[r2SCAN with spin–orbit coupling] delta′-niobium nitride (space group P6_3/mmc), holes in the valence band (remark: The undoped crystal's own electrons and holes change the coefficient by 10 μV/K or more up to 10²¹ per cm³ at 300 K, up to 10²¹ at 600 K and up to 10²¹ at 900 K, and the second set's often at heavier doping and lower temperature too. Those values hang on the overlap, and on giving electrons and holes the same relaxation time. r2SCAN can close a real gap. HSE06 gives these bands no gap): thermopower S with 1e+18 carriers/cm³ at room temperature = 6 μV K⁻¹, thermopower S with 1e+19 carriers/cm³ at room temperature = 6 μV K⁻¹, thermopower S with 1e+20 carriers/cm³ at room temperature = 6 μV K⁻¹, thermopower S with 1e+21 carriers/cm³ at room temperature = 7 μV K⁻¹
[DFT-r2SCAN] SrMgAuSn2 (space group I-4m2): mean Bader charge on strontium atoms = 1.41 e, mean Bader charge on magnesium atoms = 1.53 e, mean Bader charge on gold atoms = -1.10 e, mean Bader charge on tin atoms = -0.92 e
[r2SCAN+rVV10 with HSE06 band edges] RbAuSe (space group Cmcm), barium-on-rubidium substitution: number of unpaired spins in charge state +1 = 0.00, number of unpaired spins in charge state 0 = 1, number of unpaired spins in charge state -1 = 0.00
[r2SCAN with the coupling to phonons] Sc4AsSe3 (space group I4/mmm): γ (r2SCAN, with SOC correction if any) = 11.36 mJ/(mol K²)